Calculated properties

[HSE06] rutile germania (P4_2/mnm), F–vacancy defect pair (F_O–Vac_Ge) (remark: F_O–v_Ge(+2) can rearrange into a lower defect; the host may rearrange around F_O–v_Ge(+2); a lower state of F_O–v_Ge(+2) may be missing; F_O–v_Ge can rearrange into a lower defect; v_Ge(0) can rearrange into a lower defect; the host may rearrange around v_Ge(0); v_Ge can rearrange into a lower defect): binding energy (positive if they attract) (F_O(+1) + v_Ge(0) + h⁺ → F_O–v_Ge(+2)) = 1.85 eV
[HSE06] 4H-silicon carbide, O–H defect pair (O_C–H_i): binding energy (positive if they attract) (O_C(+2) + H_i(+1) → O_C–H_i(+3)) = -0.83 eV, binding energy (positive if they attract) (O_C(+2) + H_i(-1) → O_C–H_i(+1)) = 1.96 eV, binding energy (positive if they attract) (O_C(0) + H_i(-1) → O_C–H_i(-1)) = 0.55 eV
[PBE0] wurtzite AlN (P63mc), C on N's site next to Mg on Al's site: binding energy (positive if they attract) (C_N(+1) + Mg_Al(-1) → C_N–Mg_Al(0)) = 1.00 eV, binding energy (positive if they attract) (C_N(0) + Mg_Al(-1) → C_N–Mg_Al(-1)) = 0.43 eV, binding energy (positive if they attract) (C_N(-1) + Mg_Al(-1) → C_N–Mg_Al(-2)) = -0.96 eV